Task: estimate the r2SCAN + spin-orbit coupling result for electrons in BeSe (P42/mnm).
Answer: S at carrier concentration 1e+18 cm⁻³ and T = 600 K -541 μV/K, S at carrier concentration 1e+19 cm⁻³ and T = 600 K -344 μV/K, S at carrier concentration 1e+20 cm⁻³ and T = 600 K -161 μV/K and S at carrier concentration 1e+21 cm⁻³ and T = 600 K -62 μV/K

Q: What does r2SCAN+rVV10 give for C10H22Br2N4O2 (P-1)?
A: The elastic constant C11 is 21.3 GPa, the elastic constant C12 is 11.9 GPa, the elastic constant C13 is 16.7 GPa, the elastic constant C22 is 30.1 GPa, the elastic constant C23 is 12.4 GPa and the elastic constant C33 is 37.8 GPa.